DFT results

compound & symmetry & functional & result \\
\hline
strontium ruthenium copper germanide (SrRuCuGe₂) & I4̄m2 & r²SCAN & shortest Cu–Ge bond length 2.44 Å; shortest Ru–Ge bond length 2.44 Å; shortest Sr–Ge bond length 3.27 Å \\
A15 V₃Si & - & r²SCAN & d_NN(V–V) 2.34 Å; shortest V–Si bond length 2.61 Å \\
Ta₃Mo₁₃ intermetallic & Amm2 & r²SCAN & d_NN(Mo–Mo) 2.71 Å; shortest Ta–Mo bond length 2.74 Å \\
Sc2Cu3Au & P4mm & r²SCAN & shortest Sc–Cu bond length 2.65 Å; d_NN(Cu–Cu) 2.69 Å; shortest Cu–Au bond length 2.78 Å \\